Computed values

SrIn₂SnO₆ [R3̄], at 300 K | r²SCAN | frequency at 50% cumulative lattice thermal conductivity: 61 cm^-1 | frequency at 90% cumulative lattice thermal conductivity: 164 cm^-1
K₃SbO₃ [P2₁3], at 300 K | r²SCAN | frequency at 50% cumulative lattice thermal conductivity: 31 cm^-1 | frequency at 90% cumulative lattice thermal conductivity: 100 cm^-1
AuCr₂Se₄ [Fd3̄m], at 600 K | r²SCAN | frequency at 50% cumulative lattice thermal conductivity: 26 cm^-1 | frequency at 90% cumulative lattice thermal conductivity: 106 cm^-1
Ca2SnSe3 [P-3m1], at 300 K | r2SCAN+rVV10 | frequency at 50% cumulative lattice thermal conductivity: 54 cm^-1 | frequency at 90% cumulative lattice thermal conductivity: 140 cm^-1
VSe₃ [P2₁/m], at 600 K | r2SCAN+rVV10 | frequency at 50% cumulative lattice thermal conductivity: 41 cm^-1 | frequency at 90% cumulative lattice thermal conductivity: 109 cm^-1
Mg₂SeS [P4̄m2], at 300 K | r²SCAN | frequency at 50% cumulative lattice thermal conductivity: 59 cm^-1 | frequency at 90% cumulative lattice thermal conductivity: 129 cm^-1
Gd3CuSiS7 [P63], at 600 K | r²SCAN | frequency at 50% cumulative lattice thermal conductivity: 39 cm^-1 | frequency at 90% cumulative lattice thermal conductivity: 99 cm^-1
CoAsS [Pmn21], at 600 K | r²SCAN | frequency at 50% cumulative lattice thermal conductivity: 110 cm^-1 | frequency at 90% cumulative lattice thermal conductivity: 213 cm^-1
KSrVO₄ [P2₁2₁2₁], at 600 K | r²SCAN | frequency at 50% cumulative lattice thermal conductivity: 57 cm^-1
KPtIO₆ [P312], at 600 K | r²SCAN | frequency at 50% cumulative lattice thermal conductivity: 70 cm^-1 | frequency at 90% cumulative lattice thermal conductivity: 208 cm^-1
Ga₂SiO₄F₂ [Pnma], at 300 K | r²SCAN | frequency at 50% cumulative lattice thermal conductivity: 69 cm^-1 | frequency at 90% cumulative lattice thermal conductivity: 130 cm^-1
titanite-type CaGe₂O₅ [C2/c], at 600 K | r²SCAN | frequency at 50% cumulative lattice thermal conductivity: 80 cm^-1 | frequency at 90% cumulative lattice thermal conductivity: 288 cm^-1
ZnGaAsS [R3m], at 600 K | r²SCAN | frequency at 50% cumulative lattice thermal conductivity: 51 cm^-1 | frequency at 90% cumulative lattice thermal conductivity: 105 cm^-1
Ca3MgSn2 [Ibam], at 300 K | r²SCAN | frequency at 50% cumulative lattice thermal conductivity: 42 cm^-1 | frequency at 90% cumulative lattice thermal conductivity: 178 cm^-1
Nb4Co5Bi5 [I-4], at 300 K | r²SCAN | frequency at 50% cumulative lattice thermal conductivity: 44 cm^-1 | frequency at 90% cumulative lattice thermal conductivity: 98 cm^-1
Sr₂TcO₄ [I4/mmm], at 600 K | r²SCAN | frequency at 50% cumulative lattice thermal conductivity: 84 cm^-1 | frequency at 90% cumulative lattice thermal conductivity: 541 cm^-1
LiNbO3-type MgTiO3 [R3c], at 300 K | r²SCAN | frequency at 50% cumulative lattice thermal conductivity: 114 cm^-1 | frequency at 90% cumulative lattice thermal conductivity: 273 cm^-1
CsAuO [I4/mmm], at 300 K | r2SCAN+rVV10 | frequency at 50% cumulative lattice thermal conductivity: 27 cm^-1 | frequency at 90% cumulative lattice thermal conductivity: 61 cm^-1
La₂NiSnO₆ [P2₁/c], at 600 K | r2SCAN+U | frequency at 50% cumulative lattice thermal conductivity: 51 cm^-1 | frequency at 90% cumulative lattice thermal conductivity: 177 cm^-1
SrAl₄Sb₂O₁₂ [I4/m], at 600 K | r²SCAN | frequency at 50% cumulative lattice thermal conductivity: 83 cm^-1 | frequency at 90% cumulative lattice thermal conductivity: 357 cm^-1
Ba2Sn3S8 [C2/m], at 300 K | r2SCAN+rVV10 | frequency at 50% cumulative lattice thermal conductivity: 32 cm^-1 | frequency at 90% cumulative lattice thermal conductivity: 89 cm^-1
Ba₃Pt₂O₉ [R3̄c], at 600 K | r²SCAN | frequency at 50% cumulative lattice thermal conductivity: 48 cm^-1 | frequency at 90% cumulative lattice thermal conductivity: 103 cm^-1
Ba₄Mn₃TiO₁₂ [R3̄m], at 300 K | r2SCAN+U | frequency at 50% cumulative lattice thermal conductivity: 62 cm^-1 | frequency at 90% cumulative lattice thermal conductivity: 267 cm^-1
Ba₆Zn₆ZrS₁₄ [I4/mcm], at 600 K | r2SCAN+rVV10 | frequency at 50% cumulative lattice thermal conductivity: 36 cm^-1 | frequency at 90% cumulative lattice thermal conductivity: 245 cm^-1
Ga2SnTe [I-42d], at 600 K | r2SCAN+rVV10 | frequency at 50% cumulative lattice thermal conductivity: 28 cm^-1 | frequency at 90% cumulative lattice thermal conductivity: 80 cm^-1
GdOBr [P4/nmm], at 300 K | r2SCAN+rVV10 | frequency at 50% cumulative lattice thermal conductivity: 68 cm^-1 | frequency at 90% cumulative lattice thermal conductivity: 402 cm^-1
LiBa₂AlS₄ [P2₁/m], at 300 K | r2SCAN+rVV10 | frequency at 50% cumulative lattice thermal conductivity: 37 cm^-1 | frequency at 90% cumulative lattice thermal conductivity: 203 cm^-1
YBiSe₃ [R3m], at 600 K | r2SCAN+rVV10 | frequency at 50% cumulative lattice thermal conductivity: 33 cm^-1 | frequency at 90% cumulative lattice thermal conductivity: 87 cm^-1
Ta₃AlC₂ [P6₃/mmc], at 600 K | r²SCAN | frequency at 50% cumulative lattice thermal conductivity: 119 cm^-1 | frequency at 90% cumulative lattice thermal conductivity: 178 cm^-1
orthorhombic perovskite CaRuO₃, at 300 K | r²SCAN | frequency at 50% cumulative lattice thermal conductivity: 87 cm^-1 | frequency at 90% cumulative lattice thermal conductivity: 213 cm^-1
CaMg₆NiO₈ [P4/mmm], at 600 K | r2SCAN+U | frequency at 50% cumulative lattice thermal conductivity: 94 cm^-1 | frequency at 90% cumulative lattice thermal conductivity: 295 cm^-1
FeInTeO6 [P42nm], at 300 K | r2SCAN+U | frequency at 50% cumulative lattice thermal conductivity: 75 cm^-1 | frequency at 90% cumulative lattice thermal conductivity: 165 cm^-1